Simulation summary

YTiO$_{3}$ [Cc, no. 9]
functional: r2SCAN+U and HSE06
effective e$_{33}$ along the optimum direction: 1.05 C m⁻²
largest longitudinal piezoelectric charge coefficient: 7.2 pC/N
maximum shear piezoelectric charge constant: 9.9 pC/N
magnitude of the hydrostatic piezoelectric coefficient d$_{h}$: 2.8 pC/N
maximum longitudinal piezoelectric voltage coefficient g$_{33}$*: 42.0 mV m/N
maximum k_t²: 3.1 %

SrCaZnP$_{2}$ [Cmc2$_{1}$, no. 36]
functional: r²SCAN
effective e$_{33}$ along the optimum direction: 0.77 C m⁻²
largest longitudinal piezoelectric charge coefficient: 16.3 pC/N
maximum shear piezoelectric charge constant: 31.8 pC/N
magnitude of the hydrostatic piezoelectric coefficient d$_{h}$: 7.5 pC/N
maximum longitudinal piezoelectric voltage coefficient g$_{33}$*: 98.7 mV m/N
maximum k_t²: 5.5 %

Ta$_{9}$VO$_{25}$ [I$\bar{4}$, no. 82]
functional: r²SCAN
effective e$_{33}$ along the optimum direction: 0.17 C m⁻²
largest longitudinal piezoelectric charge coefficient: 0.9 pC/N
maximum shear piezoelectric charge constant: 1.7 pC/N
magnitude of the hydrostatic piezoelectric coefficient d$_{h}$: 0.0 pC/N
maximum longitudinal piezoelectric voltage coefficient g$_{33}$*: 2.5 mV m/N
maximum k_t²: 0.0 %

Sr2ScAlSe5 [Cmc21]
functional: r2SCAN+rVV10 and r2SCAN
effective e$_{33}$ along the optimum direction: 0.13 C m⁻²
largest longitudinal piezoelectric charge coefficient: 2.8 pC/N
maximum shear piezoelectric charge constant: 6.9 pC/N
magnitude of the hydrostatic piezoelectric coefficient d$_{h}$: 3.1 pC/N
maximum longitudinal piezoelectric voltage coefficient g$_{33}$*: 23.4 mV m/N
maximum k_t²: 0.2 %

Rb$_{6}$Si$_{10}$O$_{23}$ [Amm2, no. 38]
functional: r²SCAN
effective e$_{33}$ along the optimum direction: 0.09 C m⁻²
largest longitudinal piezoelectric charge coefficient: 1.4 pC/N
maximum shear piezoelectric charge constant: 3.1 pC/N
magnitude of the hydrostatic piezoelectric coefficient d$_{h}$: 0.8 pC/N
maximum longitudinal piezoelectric voltage coefficient g$_{33}$*: 22.5 mV m/N
maximum k_t²: 0.2 %

Mg2Cd2TeSe3 [C2]
functional: r2SCAN+rVV10 and r2SCAN
effective e$_{33}$ along the optimum direction: 0.24 C m⁻²
largest longitudinal piezoelectric charge coefficient: 5.5 pC/N
maximum shear piezoelectric charge constant: 9.7 pC/N
magnitude of the hydrostatic piezoelectric coefficient d$_{h}$: 0.2 pC/N
maximum longitudinal piezoelectric voltage coefficient g$_{33}$*: 73.2 mV m/N
maximum k_t²: 1.0 %

CaZn$_{2}$TeO$_{6}$ [R3, no. 146]
functional: r²SCAN
effective e$_{33}$ along the optimum direction: 1.44 C m⁻²
largest longitudinal piezoelectric charge coefficient: 10.5 pC/N
maximum shear piezoelectric charge constant: 18.0 pC/N
magnitude of the hydrostatic piezoelectric coefficient d$_{h}$: 10.1 pC/N
maximum longitudinal piezoelectric voltage coefficient g$_{33}$*: 80.3 mV m/N
maximum k_t²: 7.2 %

ordered PtSe$_{0.5}$S$_{0.5}$ [P$\bar{4}$m2, no. 115]
functional: r²SCAN
effective e$_{33}$ along the optimum direction: 0.09 C m⁻²
largest longitudinal piezoelectric charge coefficient: 2.2 pC/N
maximum shear piezoelectric charge constant: 5.8 pC/N
magnitude of the hydrostatic piezoelectric coefficient d$_{h}$: 0.0 pC/N
maximum longitudinal piezoelectric voltage coefficient g$_{33}$*: 16.4 mV m/N
maximum k_t²: 0.0 %

Zn$_{2}$GaSbO$_{6}$ [R3, no. 146]
functional: r²SCAN
effective e$_{33}$ along the optimum direction: 0.67 C m⁻²
largest longitudinal piezoelectric charge coefficient: 3.2 pC/N
maximum shear piezoelectric charge constant: 4.0 pC/N
magnitude of the hydrostatic piezoelectric coefficient d$_{h}$: 1.0 pC/N
maximum longitudinal piezoelectric voltage coefficient g$_{33}$*: 15.5 mV m/N
maximum k_t²: 0.7 %

Bi12FeO20 [I222]
functional: r2SCAN+U and HSE06
effective e$_{33}$ along the optimum direction: 1.56 C m⁻²
largest longitudinal piezoelectric charge coefficient: 37.3 pC/N
maximum shear piezoelectric charge constant: 90.0 pC/N
magnitude of the hydrostatic piezoelectric coefficient d$_{h}$: 0.0 pC/N
maximum longitudinal piezoelectric voltage coefficient g$_{33}$*: 71.1 mV m/N
maximum k_t²: 5.8 %

gamma-manganese(II) selenide
functional: r2SCAN and HSE06
effective e$_{33}$ along the optimum direction: 0.20 C m⁻²
largest longitudinal piezoelectric charge coefficient: 5.3 pC/N
maximum shear piezoelectric charge constant: 7.6 pC/N
magnitude of the hydrostatic piezoelectric coefficient d$_{h}$: 0.7 pC/N
maximum longitudinal piezoelectric voltage coefficient g$_{33}$*: 71.3 mV m/N
maximum k_t²: 0.6 %

BaSrMg$_{2}$F$_{8}$ [I$\bar{4}$, no. 82]
functional: r²SCAN
effective e$_{33}$ along the optimum direction: 0.21 C m⁻²
magnitude of the hydrostatic piezoelectric coefficient d$_{h}$: 0.0 pC/N
maximum k_t²: 0.5 %
maximum clamped-film piezoelectric constant e$_{31}$,f: 0.33 C m⁻²
maximum piezoelectric energy-harvesting figure of merit (FOM): 1.2 GPa